Computed values

Crystal & Symmetry & Functional & E$_{f}$ [eV per atom] \\
\hline
Pu2ClF4 & R-3m & r2SCAN+U & -3.7 \\